crystal & space group & method & magnetic moment [μB/formula unit] \\
\hline
orthorhombic Ti2SiB2 & Cmmm & DFT (r2SCAN) & 0.00 \\